Simulation summary

Compound	Space group	Case	Functional	Remark	Result	observed
3C-SiC	F-43m	B on Si's site	HSE06	-	acceptor ionization energy (0/−) 0.40 eV; (0/−) thermodynamic transition level below the conduction band edge 1.83 eV	SiC (3C, F-43m): defect level above the valence band 0.3 eV (for B, acceptor, shallow boron level), defect level above the valence band 0.7 eV (for B, acceptor)
BeCd$_{3}$S$_{3}$Te	No. 38	on the lattice of BeHg3TeS3	BEEF-vdW	-	calculated band-gap energy 0.94 eV	-
MgTl2Cl4	C2/m	(110) surface, 10.8 Å film	HISS	doubtful: it includes the strain energy of another functional's geometry	surface energy σ 0.14 J/m2	-
Zr2NiAs	Amm2	-	r2SCAN	-	mean atomic volume 17.6 Å^3/atom	-
MgBe2Se3	Cmc21	-	r2SCAN+rVV10	-	ρ$_{calc}$ 3.92 g cm⁻³; energy relative to competing phases 37 meV per atom; cohesive energy per atom 4.03 eV per atom	-
FN$_{2}$Nb$_{2}$O	No. 2	-	r2SCAN, for the best-conducting or the mean polarisation	above a zero of ε1 at 1.33 eV that is too damped to count	lowest plasmon energy ħω_p (highest-conductivity or averaged polarization) 13.94 eV	-
mackinawite (FeS)	-	-	r2SCAN	-	calculated band-gap energy 0.65 eV	FeS (phase not stated): band gap 0.1 eV
SSeZr	No. 156	-	r2SCAN	-	mean atomic volume 25.4 Å^3/atom	-